DFT results

When SrCa5P3At3 in Cm is calculated with DFT-PBEsol, the volume of the conventional unit cell (Z = 2) is 732.2 Å³.

When Li2SrO2 in P-3m1 is calculated with DFT-PBEsol, the volume of the conventional unit cell is 59.07 Å³, the number of atoms in the cell is 5 and the volume per atom is 11.81 Å³.

When ordered CsNa0.5Li0.5Te in P-4m2 is calculated with BEEF-vdW, the volume of the conventional unit cell is 238.8 Å³ and the number of atoms in the cell is 6.

When TaMoRuCo4Rh in Amm2 is calculated with DFT-PBEsol, the volume of the conventional unit cell (Z = 2) is 196.1 Å³.

When MgAu5Ga in P4/mmm is calculated with DFT-r2SCAN, the volume of the conventional unit cell (7 atoms) is 125.4 Å³.

We ran DFT-r2SCAN on NiS in Fm-3m and found that its volume of the conventional unit cell (Z = 4) is 112.3 Å³ and its volume per atom is 14.04 Å³.

We ran DFT-r2SCAN on In3Al3N4As2 in P3m1 and found that its volume of the conventional unit cell is 199.4 Å³ and its number of formula units Z is 1.

When CaYPt2P2 in P-6m2 is calculated with r2SCAN+rVV10, the volume of the conventional unit cell (Z = 1) is 115.6 Å³.

When LaTiPt2Zn in I-4m2 is calculated with DFT-HSE06, the volume of the conventional unit cell (10 atoms) is 198.6 Å³.

When InGe2Sb in I-42d is calculated with r2SCAN+rVV10, the volume of the conventional unit cell is 459.8 Å³ and the number of formula units Z is 4.

We ran DFT-r2SCAN on chalcopyrite ZnSnN2 and found that its volume of the conventional unit cell is 215.6 Å³ and its number of atoms in the cell is 16.

When θ-Al2O3 is calculated with PET-OMat-S (machine-learned potential), the volume of the conventional unit cell is 193.0 Å³ and the number of atoms in the cell is 20.

When ordered Hg0.4Mg0.6S0.4Te0.6 in Imm2 is calculated with DFT-r2SCAN, the volume of the conventional unit cell (20 atoms) is 594.4 Å³.

We ran DFT-r2SCAN on CsAc(TeO3)2 in C2/c and found that its volume of the conventional unit cell is 837.2 Å³ and its number of formula units Z is 4.

We ran r2SCAN+D3(BJ) on rhombohedral Sb2Se3 in R-3m and found that its volume of the conventional unit cell (hexagonal axes, 15 atoms) is 404.8 Å³ and its volume per atom is 26.99 Å³.

We ran DFT-r2SCAN on Ce3InS6 in P21212 and found that its volume of the conventional unit cell (Z = 4) is 937.2 Å³.